Q: What does EAM (force field) give for CuAl (R$\bar{3}$m, rhombohedral)?
A: The volume of the conventional unit cell (hexagonal axes) is 172.9 Å³ and the number of atoms in the cell is 12.